DFT results

## BaIr4S8 (C2/m, no. 12)
DFT (r2SCAN) results
bulk over shear modulus: 1.87
longitudinal sound speed: 5.02 km/s
transverse sound speed: 2.80 km/s
mean sound speed: 3.12 km/s
Debye temperature: 351 K
minimum lattice thermal conductivity: 0.85 W/(m K)

## orthorhombic GeS2 (Fdd2)
r²SCAN+rVV10 results
bulk over shear modulus: 1.58
longitudinal sound speed: 3.77 km/s
transverse sound speed: 2.21 km/s
mean sound speed: 2.45 km/s
Debye temperature: 248 K
minimum lattice thermal conductivity: 0.53 W/(m K)
experiment: GeS2 (amorphous): Debye temperature 170 K (low-temperature limit)

## Cs3Ta(O2)4 (I-42m, no. 121)
DFT (r2SCAN) results
bulk over shear modulus: 2.50
longitudinal sound speed: 3.03 km/s
transverse sound speed: 1.55 km/s
mean sound speed: 1.73 km/s
Debye temperature: 193 K
minimum lattice thermal conductivity: 0.48 W/(m K)

## Y4Sb3S (Cmmm, no. 65)
r²SCAN+rVV10 results
remark: metallic, and in good metals electrons carry most of the heat
bulk over shear modulus: 1.57
longitudinal sound speed: 4.80 km/s
transverse sound speed: 2.82 km/s
mean sound speed: 3.12 km/s
Debye temperature: 308 K
minimum lattice thermal conductivity: 0.64 W/(m K)